Calculated properties

Within HSE12s, ZrAgAl (Amm2) is found to have a unit cell volume of 112.2 Å³, a number of atoms in the cell of 6 and a volume per atom of 18.70 Å³.
Sn2Bi2Te5 (Cm) was studied in PET-OMat-S (machine-learned potential), where its unit cell volume equals 656.1 Å³ and its number of formula units Z equals 2.
Within MACE-MPA-0+D3(BJ) (machine-learned potential), ordered W0.5Mo0.5S2 (Pmmn) is found to have a unit cell volume of 215.6 Å³ and a number of atoms in the cell of 12.
Within r²SCAN+rVV10, Tl2O (thallium(I) oxide) (R-3m) is found to have a unit cell volume (hexagonal axes) of 408.4 Å³ and a number of formula units Z of 6.
TiOsCoGa (F-43m) was studied in HSE06, where its unit cell volume (16 atoms) equals 210.2 Å³.
NbVC (P3m1) was studied in PET-OMAD-S (machine-learned potential), where its unit cell volume equals 36.64 Å³ and its number of formula units Z equals 1.
Within r2SCAN, Th3As2N2 (C2/m) is found to have a unit cell volume (Z = 2) of 316.4 Å³ and a volume per atom of 22.60 Å³.
Within vdW-DF, YAg2P2 (I4/mmm) is found to have a unit cell volume (Z = 2) of 201.9 Å³ and a volume per atom of 20.19 Å³.
Within r2SCAN, chalcopyrite ZnSnP2 (I-42d) is found to have a unit cell volume of 361.6 Å³ and a number of atoms in the cell of 16.
Sc4BiTe3 (Cmmm) was studied in r2SCAN, where its unit cell volume equals 414.4 Å³ and its number of atoms in the cell equals 16.
Within LAK, ScPb2BiO6 (Amm2) is found to have a unit cell volume (Z = 2) of 301.2 Å³ and a volume per atom of 15.06 Å³.
Sr2BiTaO6 (P4/mmm) was studied in PBE, where its unit cell volume equals 156.6 Å³, its number of atoms in the cell equals 10 and its volume per atom equals 15.66 Å³.
V4Si4O13 (P-1) was studied in r²SCAN+U, where its unit cell volume equals 472.5 Å³, its number of formula units Z equals 2 and its volume per atom equals 11.25 Å³.
Within optB86b-vdW, Sn3O4 (P21/c) is found to have a unit cell volume of 231.7 Å³ and a number of formula units Z of 2.
KYMnO4 (Pbcm) was studied in r2SCAN, where its unit cell volume (28 atoms) equals 354.5 Å³ and its volume per atom equals 12.66 Å³.
Within r2SCAN, Cu3PS4 (copper thiophosphate) (I-42m) is found to have a unit cell volume of 274.1 Å³ and a number of formula units Z of 2.
Ba4Se3 (R-3m) was studied in PET-OMat-S (machine-learned potential), where its unit cell volume (hexagonal axes) equals 891.2 Å³ and its number of formula units Z equals 3.
Within HSEsol, SrCaS2 (P4/mmm) is found to have a unit cell volume of 98.84 Å³ and a number of formula units Z of 1.
Within r2SCAN, CaNiPdSi2 (I-4m2) is found to have a unit cell volume (Z = 2) of 163.0 Å³.
CrCl2 (chromium(II) chloride) (R-3) was studied in r²SCAN+U, where its unit cell volume (hexagonal axes, Z = 18) equals 1298 Å³.
Au (Im-3m) was studied in r2SCAN, where its unit cell volume (2 atoms) equals 35.24 Å³ and its volume per atom equals 17.62 Å³.
Sr2PBr (I41/amd) was studied in PET-OMAD-S (machine-learned potential), where its unit cell volume equals 482.2 Å³ and its number of atoms in the cell equals 16.
BIn2N3 (P3m1) was studied in MACE-MPA-0 (machine-learned potential), where its unit cell volume equals 75.23 Å³ and its number of atoms in the cell equals 6.
Within PBEsol, Ge2ZrTiO6 (I4mm) is found to have a unit cell volume of 262.8 Å³, a number of formula units Z of 2 and a volume per atom of 13.14 Å³.